Computed values

GaAlMg5Ca (space group C2/c)
functional: PET-MAD-S 1.6 (machine-learned potential)
volume of the unit cell: 757.7 Å³
number of atoms in the cell: 32

Zn3CdO4 (space group Pm)
functional: MACE-MPA-0 (machine-learned potential)
unit-cell volume: 107.6 Å³
number of formula units Z: 1

GeHf3O8 (space group P3)
functional: MACE-MPA-0 (machine-learned potential)
unit-cell volume (12 atoms): 326.9 Å³

GeZrO3 (space group P4mm)
functional: r2SCAN
unit cell volume: 70.19 Å³
number of atoms in the cell: 5

Ta8C6N3 (space group P-31m)
functional: r2SCAN
cell volume: 387.3 Å³
number of formula units Z: 2
volume per atom: 11.39 Å³

Cu5NiPt4 (space group P4/mmm)
functional: r2SCAN
cell volume V (Z = 1): 130.2 Å³

Sr3PCl3 (space group Pm-3m)
functional: PBEsol
volume of the unit cell (7 atoms): 211.7 Å³

Ca6N (space group P-3m1)
functional: BEEF-vdW
volume of the unit cell (7 atoms): 237.5 Å³
volume per atom: 33.93 Å³

CdI2-type MgI2 (space group P-3m1)
functional: HSEsol
volume of the conventional unit cell: 104.6 Å³
number of formula units Z: 1

Be3Ru (space group P63/mmc)
functional: r2SCAN
unit cell volume (Z = 2): 74.08 Å³
volume per atom: 9.260 Å³

kieserite-type CoSO4·H2O
functional: r2SCAN+U
unit cell volume: 354.6 Å³
number of atoms in the cell: 36

ZnNi3Y4 (space group Pmm2)
functional: r2SCAN
unit cell volume (Z = 1): 166.5 Å³